Computed values

As$_{2}$Se$_{3}$ (#12), -1% [010] uniaxial strain by rVV10 -> lowest optical phonon frequency at Γ (imaginary shown as negative) 44.63 cm^-1
Sr$_{2}$IrH$_{5}$ (#107), uniaxial strain ∥ [001]: +3.6%, transverse dimensions constant by PET-OMAD-S (machine-learned potential) -> lowest optical phonon frequency at Γ (imaginary shown as negative) 112.0 cm^-1
TiNbMo$_{2}$ (#6) by PET-OMat-S (machine-learned potential) -> lowest optical phonon frequency at Γ (imaginary shown as negative) 156.3 cm^-1
TiTaIr$_{2}$ (#6) by SevenNet-l3i5 (machine-learned potential) (remark: doubtful) -> lowest optical phonon frequency at Γ (imaginary shown as negative) 57.91 cm^-1
ordered Mg$_{0.5}$Hg$_{0.5}$SnP$_{2}$ (#82), +0.8% [001] uniaxial strain by HSE06 hybrid DFT -> lowest optical phonon frequency at Γ (imaginary shown as negative) 55.82 cm^-1
BiOF (#166) by MACE-MPA-0+D3(BJ) (machine-learned potential) -> lowest optical phonon frequency at Γ (imaginary shown as negative) 51.60 cm^-1
TiSi2-type RuAl$_{2}$, +1% biaxial strain in (100), no Poisson relaxation by GGA-PBEsol -> lowest optical phonon frequency at Γ (imaginary shown as negative) 130.3 cm^-1
Co2TiAl (P4/mmm) by r2SCAN meta-GGA -> lowest optical phonon frequency at Γ (imaginary shown as negative) 198.3 cm^-1
ZrAuCd2 (P4/mmm) by GGA-PBEsol -> lowest optical phonon frequency at Γ (imaginary shown as negative) 65.57 cm^-1
ZnCd3Te3S (Cm) by r2SCAN meta-GGA -> lowest optical phonon frequency at Γ (imaginary shown as negative) 42.32 cm^-1
EuPdGe3 (I4mm) by SevenNet-l3i5 (machine-learned potential) -> lowest optical phonon frequency at Γ (imaginary shown as negative) 45.85 cm^-1
Rh$_{3}$NiAl$_{4}$ (#123) by MACE-MPA-0 (machine-learned potential) -> lowest optical phonon frequency at Γ (imaginary shown as negative) 88.11 cm^-1
LaMg$_{2}$Zn$_{2}$ (#139) by PET-MAD-S 1.6 (machine-learned potential) -> lowest optical phonon frequency at Γ (imaginary shown as negative) 96.46 cm^-1
PtAu$_{5}$ (#65) by GGA-PBEsol -> lowest optical phonon frequency at Γ (imaginary shown as negative) 76.93 cm^-1
ZrCu$_{2}$Ge$_{2}$ (#139) by MACE-MPA-0 (machine-learned potential) -> lowest optical phonon frequency at Γ (imaginary shown as negative) 68.51 cm^-1
RhSn$_{2}$ (#225), (001) biaxial strain, ε = +1% by N12 -> lowest optical phonon frequency at Γ (imaginary shown as negative) 140.1 cm^-1
HfMoB2 (Amm2) by PET-OMAD-S (machine-learned potential) -> lowest optical phonon frequency at Γ (imaginary shown as negative) 179.5 cm^-1
ordered Nb$_{0.4}$Ta$_{0.6}$ (#12) by PET-OMat-S (machine-learned potential) -> lowest optical phonon frequency at Γ (imaginary shown as negative) 71.22 cm^-1
TaNb$_{2}$Au$_{6}$Pb$_{3}$ (#65), in the unit cell of TaNb$_{2}$Au$_{6}$Ga$_{3}$ by GGA-PBEsol -> lowest optical phonon frequency at Γ (imaginary shown as negative) 68.86 cm^-1
ordered HgS$_{0.25}$Te$_{0.75}$ (#156) by GGA-PBEsol -> lowest optical phonon frequency at Γ (imaginary shown as negative) 16.17 cm^-1
BeAg2PbS4 (I-4) by GGA-PBEsol -> lowest optical phonon frequency at Γ (imaginary shown as negative) 35.54 cm^-1
Cu2SiO4 (I-42d), +1.6% biaxial strain in the (001) plane by r2SCAN meta-GGA -> lowest optical phonon frequency at Γ (imaginary shown as negative) -100.2 cm^-1
TaSe$_{2}$ (#166) by r2SCAN+D3(BJ) -> lowest optical phonon frequency at Γ (imaginary shown as negative) 152.4 cm^-1
ordered SrRu$_{2}$Si$_{1.5}$Ge$_{0.5}$ (#38), under 5 GPa pressure by r2SCAN meta-GGA -> lowest optical phonon frequency at Γ (imaginary shown as negative) 125.8 cm^-1